Computed values

formula & symmetry & theory & result \\
\hline
C3H3CuN2 & P21/c & r2SCAN+rVV10 & theoretical volume deformation potential of the minimum direct band gap 1.82 eV; bulk modulus B 12.3 GPa \\
Zn2NiTa2O8 & C2/c & r2SCAN+U & theoretical volume deformation potential of the minimum direct band gap -1.98 eV; volume dependence of the magnetic moment, ∂ln m/∂ln V -0.03; bulk modulus B 153 GPa \\